DFT results

formula & symmetry & theory & remark & unit cell volume [Å³] & number of atoms in the cell \\
\hline
D019 Co$_3$Mo & P6$_3$/mmc, hexagonal & HISS & doubtful & 107.7 & 8 \\